First-principles data

PET-OMat-S (machine-learned potential) run on intermetallic CuMo₅ (space group Cmmm, no. 65) finished: volume of the conventional unit cell (12 atoms) = 183.7 Å³
DFT (PBEsol) run on Ca2Au2Cu3 (space group C2/m) finished: cell volume (Z = 2) = 258.7 Å³